BaCuLaSTe2 (space group Cmcm, orthorhombic); r2SCAN+rVV10; unit cell volume 707.8 Å³; number of formula units Z 4
Mg4O8SnZr (space group P2/m, monoclinic); DFT-PBEsol; unit cell volume 158.0 Å³; number of atoms in the cell 14
C4H4O4Pb (space group P21/c); r2SCAN+rVV10; unit cell volume 539.2 Å³; number of formula units Z 4
La5YO9 (space group P3m1); DFT-PBE; unit cell volume (15 atoms) 242.0 Å³
Fe2Pd9Cu (space group P4/mmm); EAM (force field); unit cell volume (12 atoms) 168.7 Å³
Ag2GaZn (space group Pmm2, orthorhombic); DFT-r2SCAN; unit cell volume 65.48 Å³; number of formula units Z 1; volume per atom 16.37 Å³
alpha-O2Te (space group P41212, tetragonal); DFT-PBEsol; unit cell volume (12 atoms) 174.7 Å³
O3PuRb (space group I4/mcm, tetragonal); DFT-r2SCAN; unit cell volume (Z = 4) 325.6 Å³